Simulation summary

La5Rh2Pd2 [Cmce] / DFT (r2SCAN) / unscreened plasma energy of free electrons: 2.31 eV / least unscreened plasma energy over polarisations: 1.83 eV / lowest plasmon: 10.63 eV / plasmonic quality −ε1/ε2 at 633 nm: 0.10 / sunlight absorbed by an opaque piece: 40 % / daylight through a 10 nm film: 25 %
Nb2V3Mo [R-3m, #166] / DFT (r2SCAN) / unscreened plasma energy of free electrons: 3.32 eV / least unscreened plasma energy over polarisations: 3.02 eV / lowest plasmon: 10.28 eV / sunlight absorbed by an opaque piece: 38 % / daylight through a 10 nm film: 11 % / width of hyperbolic range: 0.00 eV
Cu5Au2Zn4 [C2/m] / DFT (r2SCAN) / unscreened plasma energy of free electrons: 7.80 eV / least unscreened plasma energy over polarisations: 7.41 eV / lowest plasmon: 10.43 eV / plasmonic quality −ε1/ε2 at 633 nm: 3.3 / sunlight absorbed by an opaque piece: 19 % / daylight through a 10 nm film: 47 %
Tb3Rh3Ga8 [Immm, #71] / DFT (r2SCAN) / unscreened plasma energy of free electrons: 3.14 eV / least unscreened plasma energy over polarisations: 2.28 eV / lowest plasmon: 14.31 eV / sunlight absorbed by an opaque piece: 44 % / daylight through a 10 nm film: 23 % / width of hyperbolic range: 0.00 eV
Fe2Co [P4/mmm, #123] / DFT (r2SCAN) / unscreened plasma energy of free electrons: 6.44 eV / least unscreened plasma energy over polarisations: 6.32 eV / lowest plasmon: 6.95 eV / sunlight absorbed by an opaque piece: 38 % / daylight through a 10 nm film: 23 % / width of hyperbolic range: 0.00 eV
Pd12Al3Bi [P4/mmm] / DFT (r2SCAN) / unscreened plasma energy of free electrons: 3.47 eV / least unscreened plasma energy over polarisations: 3.06 eV / plasmonic quality −ε1/ε2 at 633 nm: 0.19 / sunlight absorbed by an opaque piece: 37 % / daylight through a 10 nm film: 16 % / width of hyperbolic range: 0.00 eV
YPdCu [Cmcm, #63] / DFT (r2SCAN) / unscreened plasma energy of free electrons: 4.08 eV / least unscreened plasma energy over polarisations: 3.20 eV / lowest plasmon: 9.26 eV / plasmonic quality −ε1/ε2 at 633 nm: 0.40 / sunlight absorbed by an opaque piece: 39 % / daylight through a 10 nm film: 36 %
ScPdIn [P-62m, #189] / DFT (r2SCAN) / unscreened plasma energy of free electrons: 3.52 eV / least unscreened plasma energy over polarisations: 2.76 eV / lowest plasmon: 11.70 eV / plasmonic quality −ε1/ε2 at 633 nm: 0.26 / sunlight absorbed by an opaque piece: 44 % / daylight through a 10 nm film: 27 %